Simulation summary

Q: What does BEEF-vdW give for BaMg$_{2}$ (space group C2/c, #15)?
A: The volume of the conventional unit cell (12 atoms) is 429.4 Å³ and the volume per atom is 35.79 Å³.

Q: What does r²SCAN give for Y$_{5}$Fe$_{2}$Te$_{2}$ (space group Cmcm, #63)?
A: The volume of the conventional unit cell (36 atoms) is 925.9 Å³ and the volume per atom is 25.72 Å³.